Simulation summary

formula & symmetry & method & remark & result & lab value \\
\hline
K₄SnS₄ & P4₂/nmc & r2SCAN+rVV10 & - & energy above hull 11 meV/atom; cohesive energy 3.40 eV/atom; density 2.45 g/cm³; formation energy with spin-orbit coupling -1.237 eV/atom & - \\
Rb₃V₂Br₉ & P6₃/mmc & r2SCAN+U+rVV10 & - & energy above hull 0.0 meV/atom; density 4.15 g/cm³ & - \\
Ag₄TeSe₂ & P1 & r2SCAN meta-GGA & - & energy above hull 38 meV/atom; cohesive energy 2.76 eV/atom; density 7.25 g/cm³; formation energy with spin-orbit coupling -0.072 eV/atom & - \\
Hg₃Te₂I₂ & C2/c & r2SCAN+rVV10 & - & energy above hull 0.0 meV/atom; cohesive energy 1.74 eV/atom; density 7.47 g/cm³; formation energy with spin-orbit coupling -0.289 eV/atom & density 7.508 g/cm³ (monoclinic, calculated from X-ray cell) \\
K2(O2)Cl2 & P-3m1 & r2SCAN+rVV10 & - & energy above hull 52 meV/atom; cohesive energy 3.19 eV/atom; density 1.93 g/cm³ & - \\
C₂₀H₂₄N₆NiO₄ & P1̄ & r2SCAN+rVV10 & - & energy above hull 278 meV/atom; cohesive energy 4.75 eV/atom; density 1.60 g/cm³ & - \\
CrUO₄ (chromium monouranate) & Pbcn & r2SCAN+U & - & energy above hull 0.0 meV/atom; density 8.00 g/cm³ & - \\
C12H8B2I2 & C2/m & r2SCAN+rVV10 & - & energy above hull 131 meV/atom; cohesive energy 5.27 eV/atom; density 2.39 g/cm³; formation energy with spin-orbit coupling 0.009 eV/atom & - \\
Ca₂MnInO₅ & P2₁ & r2SCAN+U & - & energy above hull 81 meV/atom; density 4.85 g/cm³ & - \\
BaCeAuSe₃ & Cmcm & r2SCAN+rVV10 & - & energy above hull 0.0 meV/atom; cohesive energy 4.85 eV/atom; density 7.08 g/cm³; formation energy with spin-orbit coupling -1.760 eV/atom & - \\
MgZnNiMnTi₄O₁₂ & P1 & r2SCAN+U & - & energy above hull 12 meV/atom; density 4.68 g/cm³ & - \\
C₉H₁₄N₃O₁₀S₃Tb & P1̄ & r2SCAN+rVV10 & 4f levels left out & energy above hull 143 meV/atom; density 2.38 g/cm³ & - \\